Within DFT (r2SCAN), Ti36Al20N21 in P3m1, No. 156 is found to have a cell volume V of 989.4 Å³ and a number of formula units Z of 1.
Ba6Si in P21/m, No. 11 was studied in DFT (r2SCAN), where its cell volume V (Z = 6) equals 2292 Å³.
BiScO3 in R3c, No. 161 was studied in Hartree-Fock (remark: doubtful), where its cell volume V (hexagonal axes, 30 atoms) equals 460.7 Å³.
Within DFT (r2SCAN), Sc3AlO6 in R-3 is found to have a cell volume V (hexagonal axes, Z = 6) of 658.8 Å³.
Within hybrid DFT (HSE06), Ru3Pt in Pm-3m is found to have a cell volume V (4 atoms) of 54.58 Å³ and a volume per atom of 13.64 Å³.
Ni21Ge2B6 in Fm-3m, No. 225 was studied in DFT (r2SCAN), where its cell volume V (Z = 4) equals 1116 Å³ and its volume per atom equals 9.620 Å³.
PS2 in C2/m, No. 12 was studied in HSE06+D3(BJ), where its cell volume V (24 atoms) equals 454.5 Å³.
Within hybrid DFT (HSE06), Rb2HgGeSe4 in I-42m, No. 121 is found to have a cell volume V of 491.8 Å³ and a number of atoms in the cell of 16.
Within PET-OMat-S (machine-learned potential), Fe2CoMn3 in P2/m, No. 10 is found to have a cell volume V of 65.48 Å³, a number of formula units Z of 1 and a volume per atom of 10.91 Å³.
Within DFT (r2SCAN), Ra3Ga2Ge4O14 in P321 is found to have a cell volume V (Z = 1) of 334.4 Å³ and a volume per atom of 14.54 Å³.
Mg5OTe4 in I-4m2, No. 119 was studied in r²SCAN+D3(BJ), where its cell volume V (Z = 2) equals 532.1 Å³.
Within DFT-PBE, Hf3Sn3N8 in R-3m, No. 166 is found to have a cell volume V (hexagonal axes, 42 atoms) of 571.1 Å³.